{"formula": "scheelite-type calcium molybdenum oxide", "sg": "I4_1/a", "xc": "DFT (r2SCAN)", "temperature coefficient of the conduction band edge at 300 K (fixed lattice) [meV/K]": -0.44, "conduction band edge shift due to zero-point motion in a fixed cell [meV]": -331, "electron–phonon renormalisation of the conduction band minimum at 300 K with fixed lattice parameters [meV]": -398}
{"formula": "HP-clinoenstatite magnesium metasilicate", "xc": "DFT (r2SCAN)", "slope of the VB edge energy vs. temperature at T = 300 K in a fixed cell [meV/K]": 0.44, "VBM ZPR (fixed lattice) [meV]": 484, "phonon-induced shift of the valence band top at T = 300 K in a fixed cell [meV]": 544}